{"compound": "orthorhombic ScSbO4", "space_group": "Cmmm, No. 65", "system": "conduction-band electrons", "method": "r²SCAN + SOC", "thermoelectric power (TEP) at 300 K with doping of 1e+18 per cubic centimetre [μV/K]": -370, "thermoelectric power (TEP) at 300 K with doping of 1e+19 per cubic centimetre [μV/K]": -184, "thermoelectric power (TEP) at 300 K with doping of 1e+20 per cubic centimetre [μV/K]": -55}
{"compound": "GaCrS3", "space_group": "C2/c", "method": "DFT (r2SCAN)", "remark": "without LO-TO splitting", "highest-frequency Γ mode without LO–TO splitting [cm^-1]": 399}
{"compound": "tetragonal ordered HgSe0.5S0.5", "space_group": "P-4m2, No. 115", "method": "r²SCAN+rVV10", "Se-site Vzz [×10²¹ V/m²]": 3.11, "selenium electric field gradient (EFG) asymmetry parameter": 0.00, "S-site Vzz [×10²¹ V/m²]": -1.42, "sulfur electric field gradient (EFG) asymmetry parameter": 0.00, "size of the S NMR quadrupolar coupling CQ [MHz]": 2.39, "max. NQR freq. (S) [MHz]": 1.20}
{"compound": "Sr4MgRh3O12", "space_group": "Im-3m", "method": "DFT (r2SCAN)", "density of electronic states at εF [per eV per atom]": 0.31}
{"compound": "trigonal AlSnO3", "space_group": "P-31m, No. 162", "system": "300 K", "method": "DFT (r2SCAN)", "median MFP of heat-carrying phonons [nm]": 190, "median vg of heat-carrying phonons [km/s]": 3.7, "median τ of heat-carrying phonons [ps]": 44}
{"compound": "monoclinic LaBi3Te6", "space_group": "P2_1/m, No. 11", "system": "Bi vacancy defect, Wyckoff position 2e at (0.6, 0.25, 0.15)", "method": "hybrid DFT (HSE06)", "transition level ε(+1/-1) measured from the VBM [eV]": 0.27, "transition level ε(+1/-1) measured down from the CBM [eV]": 0.86, "transition level ε(-1/-3) measured from the VBM [eV]": 0.50, "transition level ε(-1/-3) measured down from the CBM [eV]": 0.63}
{"compound": "tetragonal BaPbO3", "space_group": "I4/mcm", "system": "+1% biaxial strain in the (100) plane", "method": "optPBE-vdW", "E_strain [meV per atom]": 1.505, "average in-plane stress (σxx + σyy)/2 (tensile > 0) [GPa]": 1.636}
{"compound": "Sr2Cu3O4Cl2", "space_group": "I4/mmm", "method": "r²SCAN shifted to the HSE06 gap", "no(589 nm)": 2.21, "refractive index n in the crystallographic c direction at λ = 589 nm": 1.73}
{"compound": "TiAg3Zn4", "space_group": "P4/mmm", "method": "DFT (r2SCAN)", "ρλ along the worst axis [×10⁻¹⁶ Ω m²]": 20.1}
{"compound": "tetragonal AcSBr", "space_group": "P4/nmm, No. 129", "system": "+2.4% axial strain in the [001] direction", "method": "DFT (r2SCAN)", "lowest optical-branch frequency at the BZ center (negative for an imaginary mode) [cm^-1]": 54.44, "direction-averaged optical dielectric constant": 4.377, "mean long-wavelength refractive index": 2.092, "Δn (ne − no)": -0.076}
{"compound": "hexagonal U2PdGa3", "space_group": "P6_3/mmc, No. 194", "method": "DFT (r2SCAN)", "V/N [Å³ per atom]": 18.6}
{"compound": "trigonal Li2PdI6", "space_group": "P-31m, No. 162", "method": "r²SCAN+rVV10", "energy above the ground-state hull [meV per atom]": 19, "cohesive energy [eV/atom]": 2.50, "density ρ [g cm⁻³]": 5.03, "formation energy with SOC [eV/atom]": -0.678}
{"compound": "rhombohedral Na2BeSnCl6", "space_group": "R3, No. 146", "method": "r²SCAN+rVV10", "average Bader charge of Na [e]": 0.89, "average Bader charge of Be [e]": 1.72, "average Bader charge of Sn [e]": 1.26, "average Bader charge of Cl [e]": -0.79}
{"compound": "monoclinic Zr4PdPt3", "space_group": "Pm, No. 6", "method": "DFT (r2SCAN)", "unscreened plasma energy of the conduction electrons [eV]": 3.15, "lowest principal unscreened plasma frequency [eV]": 2.69, "lowest plasmon energy [eV]": 13.45, "solar absorptance of an opaque sample [%]": 46, "visible light transmission (VLT) through a 10 nm film [%]": 26, "bandwidth of hyperbolic dispersion [eV]": 0.00}
{"compound": "orthorhombic Sr2NiCuSn4", "space_group": "Amm2, No. 38", "method": "DFT (r2SCAN)", "shear modulus μ [GPa]": 32.1, "Young modulus [GPa]": 81.6, "Poisson's ratio (μ)": 0.27, "density ρ [g cm⁻³]": 6.45, "bulk modulus under hydrostatic loading [GPa]": 58.1, "universal elastic anisotropy (AU)": 0.24}
{"compound": "cubic AlB3N4", "space_group": "P-43m, No. 215", "system": "-1.5% axial strain in the [111] direction", "method": "hybrid DFT (HSE06)", "calculated VBM–CBM gap [eV]": 4.94}